Computed values

- NiPdGe2 (P21/m, no. 11), at 12 GPa: BEEF-vdW average volume per atom 14.2 Å³ per atom
- HgZnS2 (P3m1): PBEsol average volume per atom 22.2 Å³ per atom
- Sn4Pt3CuTe4 (P1, no. 1): rev-vdW-DF2 average volume per atom 23.5 Å³ per atom
- RhSc4Ge8 (Pmm2, no. 25): r2SCAN average volume per atom 18.2 Å³ per atom
- TaHf2CaO6 (Immm, no. 71): r2SCANh average volume per atom 12.7 Å³ per atom
- Ho4Pd10Ga21 (C2/m): r2SCAN average volume per atom 16.8 Å³ per atom
- Mn2As3P5 (P1, no. 1): r2SCAN average volume per atom 15.8 Å³ per atom
- Ba2AgAs (Fm-3m): r2SCAN+rVV10 average volume per atom 31.6 Å³ per atom
- SnPdNi (P21/m, no. 11): r2SCAN average volume per atom 15.6 Å³ per atom
- SnNiSrN (P4/nmm, no. 129): r2SCAN average volume per atom 18.4 Å³ per atom
- SnAg4Se5 (P1, no. 1), non-spin-polarized: optB86b-vdW average volume per atom 24.2 Å³ per atom
- Ga5As2Sb3 (I-4m2, no. 119): MACE-MPA-0+D3(BJ) (machine-learned potential) average volume per atom 26.3 Å³ per atom